Computed values

At the ensemble Monte Carlo (on r²SCAN's valleys corrected by HSE06) level, tetragonal GaZn2NaSe4 (I-42m) shows a mean velocity of electrons over their first 50 nm at 100 kV/cm of 2.64 10⁷ cm/s and a drift velocity of electrons at 100 kV/cm of 1.02 10⁷ cm/s.
According to ensemble Monte Carlo (on r²SCAN's valleys corrected by HSE06), tetragonal Zn4CdSe5 (I-4m2) has a mean velocity of electrons over their first 50 nm at 100 kV/cm of 3.45 10⁷ cm/s and a drift velocity of electrons at 100 kV/cm of 0.85 10⁷ cm/s.